Calculated properties

Within DFT (r2SCAN), tetragonal Ag2Zn2Sn (P4/mbm, tetragonal) is found to have a Fermi-level density of states of 0.32 per eV per atom.
orthorhombic La2Ni3As (Fmmm, orthorhombic) was studied in DFT (r2SCAN), where its Fermi-level density of states equals 0.52 per eV per atom.
Within r2SCAN+U, monoclinic Mn2O3F (C2, monoclinic) is found to have a Fermi-level density of states of 0.17 per eV per atom.
monoclinic Ca3Ag3Ga (C2/m, monoclinic) was studied in DFT (r2SCAN), where its Fermi-level density of states equals 0.60 per eV per atom.
triclinic Ti2Ta4Nb (P-1, triclinic) was studied in DFT (r2SCAN), where its Fermi-level density of states equals 1.29 per eV per atom.
tetragonal Pt5GeSb (P4/mmm, tetragonal) was studied in DFT (r2SCAN), where its Fermi-level density of states equals 0.47 per eV per atom.
Within DFT (r2SCAN), tetragonal TaNb2Rh (P42/mmc, tetragonal) is found to have a Fermi-level density of states of 0.49 per eV per atom.
Within DFT (r2SCAN), trigonal Y2Au2GeSi (P3m1, trigonal) is found to have a Fermi-level density of states of 0.27 per eV per atom.
Within DFT (r2SCAN), cubic NbRe (Pm-3m, cubic) is found to have a Fermi-level density of states of 0.22 per eV per atom.
Within DFT (r2SCAN), triclinic Ta3S5 (P1, triclinic) is found to have a Fermi-level density of states of 0.047 per eV per atom.
Within DFT (r2SCAN), monoclinic La2Pt4B (P21/m, monoclinic) is found to have a Fermi-level density of states of 0.34 per eV per atom.
tetragonal Rh2VIn (P4/mmm, tetragonal) was studied in DFT (r2SCAN), where its Fermi-level density of states equals 0.50 per eV per atom.
Within DFT (r2SCAN), NbSi (Pnma) is found to have a Fermi-level density of states of 0.54 per eV per atom.
orthorhombic Mg3Hf2Ni2 (Cmmm, orthorhombic) was studied in DFT (r2SCAN), where its Fermi-level density of states equals 0.41 per eV per atom.
orthorhombic YbRuB4 (Pbam, orthorhombic) was studied in DFT (r2SCAN), where its Fermi-level density of states equals 0.48 per eV per atom.
monoclinic Pd8B2Sb (C2/m, monoclinic) was studied in DFT (r2SCAN), where its Fermi-level density of states equals 0.36 per eV per atom.
tetragonal Ti2AlSb3 (P-4m2, tetragonal) was studied in DFT (r2SCAN), where its Fermi-level density of states equals 0.43 per eV per atom.
Within DFT (r2SCAN), NbVAl (Imma) is found to have a Fermi-level density of states of 0.72 per eV per atom.
tetragonal SrAg2GaAl (P4/nmm, tetragonal) was studied in DFT (r2SCAN), where its Fermi-level density of states equals 0.49 per eV per atom.
Within DFT (r2SCAN), Pt6AuB3 (P1) is found to have a Fermi-level density of states of 0.35 per eV per atom.
Within DFT (r2SCAN), AgBiO(AsO4) (C2/c) is found to have a Fermi-level density of states of 0.16 per eV per atom.
Within DFT (r2SCAN), cubic MgHfNiIr (F-43m, cubic) is found to have a Fermi-level density of states of 0.52 per eV per atom.
monoclinic RhO(PO4) (C2/c, monoclinic) was studied in DFT (r2SCAN), where its Fermi-level density of states equals 0.28 per eV per atom.
monoclinic La3NiPd2 (P21/m, monoclinic) was studied in DFT (r2SCAN), where its Fermi-level density of states equals 0.75 per eV per atom.
Within DFT (r2SCAN), tetragonal Sc3Ru2Rh (P4/mmm, tetragonal) is found to have a Fermi-level density of states of 0.52 per eV per atom.
orthorhombic Au4Ga (Cmmm, orthorhombic) was studied in DFT (r2SCAN), where its Fermi-level density of states equals 0.32 per eV per atom.
tetragonal Ti4GaAl5 (P4/m, tetragonal) was studied in DFT (r2SCAN), where its Fermi-level density of states equals 0.57 per eV per atom.
Within DFT (r2SCAN), orthorhombic Ti3Al5 (Cmmm, orthorhombic) is found to have a Fermi-level density of states of 0.53 per eV per atom.
Within DFT (r2SCAN), monoclinic LaPdCu (C2/m, monoclinic) is found to have a Fermi-level density of states of 0.60 per eV per atom.
tetragonal BaSnTe2F (P4/nmm, tetragonal) was studied in r2SCAN+rVV10, where its Fermi-level density of states equals 0.41 per eV per atom.
Within DFT (r2SCAN), tetragonal MnNi14Al (P4/mmm, tetragonal) is found to have a Fermi-level density of states of 1.13 per eV per atom.
tetragonal La2Pt3SnSi4 (P-4m2, tetragonal) was studied in DFT (r2SCAN), where its Fermi-level density of states equals 0.25 per eV per atom.